{"formula": "CsOsF6", "sg": "R-3m", "xc": "DFT (r2SCAN)", "CB1–CB2 separation within the CBM spin channel [eV]": 0.01, "VB1–VB2 splitting in the spin channel of the VBM [eV]": 0.00}
{"formula": "MgZnSe2", "sg": "R3m", "case": "ε_biax = +2.4% in the (10-10) plane", "xc": "optB86b-vdW", "calculated E_gap [eV]": 1.33}